## Ba3GaAlSi2 (space group Imm2, orthorhombic)
DFT-r2SCAN results
states at the Fermi level: 0.36 per eV per atom

## LaCu6Ag6 (space group Immm, orthorhombic)
DFT-r2SCAN results
formation energy: -0.04 eV/atom

## Y3C2 (space group P-3m1)
DFT-r2SCAN results
calculated band gap: 0.00 eV

## NiAu6Zn12 (space group R-3m, rhombohedral)
DFT-r2SCAN results
interband ε2 (3 eV): 10
interband ε2 (5 eV): 4.1

## Hf0.5V0.5N (space group Fm-3m, cubic), random substitutional alloy
DFT-r2SCAN results
mean nearest neighbour distances (Hf–N): 2.21 Å
mean nearest neighbour distances (V–N): 2.20 Å

## ordered MnIn0.5Ga0.5O3 (space group R3, rhombohedral)
r2SCAN+U results
elastic constant (C15): -11.9 GPa

## SrBi2Ga2O7 (space group R32)
MACE-MPA-0 (machine-learned potential) results
volume: 18.0 Å³/atom

## Sn2Te3 (space group R-3m, rhombohedral), (0001) plane strained biaxially by +2.4%
DFT (LDA) results
density of states within about 0.2 eV of the Fermi level: 0.519 states/eV per atom
mean in-plane stress, positive in tension: 0.707 GPa